Simulation summary

Within the study of a defect (r2SCAN, against HSE06's band edges, with one trapped carrier's self-interaction removed), a Na-for-Hg substitution in ordered Mg₀.₇₅Hg₀.₂₅S [P-43m, #215] is found to have a ΔHf of the defect at EF = E_VBM + Eg/2 in its most favorable growth limit of 0.75 eV.

A vanadium-for-In substitution in ordered In₀.₂₅Al₀.₇₅As [P-43m, #215] was studied in the study of a defect (r2SCAN, against HSE06's band edges), where its ΔHf of the defect at EF = E_VBM + Eg/2 in its most favorable growth limit equals 1.27 eV.

A Pb-for-Bi substitution in BaMgBiF [P4/nmm, #129] was studied in the study of a defect (r2SCAN+rVV10, against HSE06's band edges), where its ΔHf of the defect at EF = E_VBM + Eg/2 in its most favorable growth limit equals 0.28 eV.

Within the study of a defect (r2SCAN, against HSE06's band edges, with one trapped carrier's self-interaction removed), a Be-for-Al substitution in ordered Ga₀.₇₅Al₀.₂₅N [Pm, #6] is found to have a ΔHf of the defect at EF = E_VBM + Eg/2 in its most favorable growth limit of 1.29 eV.